Compound, Space group, System, Theory, Bulk modulus B [GPa], experiment
B6 Cr2 Y1, Immm, -, r²SCAN, 205, -
copper indium selenide, P2/m, -, r2SCAN+rVV10, 33, CuInSe2 (I-42d): bulk modulus = 75 GPa
rock-salt tin monoarsenide, Fm-3m, at 1 GPa, PET-OMAD-S (machine-learned potential), 74, -
Ba2 Ga3 Ge1, Pmm2, -, r²SCAN, 45, -
C8 Y1, P6/mmm, -, GGA-PBEsol, 195, -
As2 Ba4 Bi1, I-42d, -, r2SCAN+rVV10, 31, -
N1 Pt1 V1 Zr2, P4/mmm, -, r²SCAN, 192, -
Co7 Mn2 Nb3, R-3m, -, r²SCAN, 157, -
Al1 Cl4 In3 O4, Fmm2, -, SevenNet-0+D3(BJ) (machine-learned potential), 32, -
Hf3TiAs4, P3m1, -, r²SCAN, 131, -
TiTa4C5, I4/m, -, r²SCAN, 326, -
Ca2 O3 Zn1, Cmc2_1, -, r²SCAN, 101, -
O6 Sc1 V2 Zr1, P1, -, r2SCAN+U, 186, -
B2 Ca1 Co1 Ru1, I-4m2, -, r²SCAN, 89, -
SmScFe2Si2, P4/nmm, no spin, r²SCAN, 87, -
In1 La5 Y2, Fmm2, -, r²SCAN, 34, -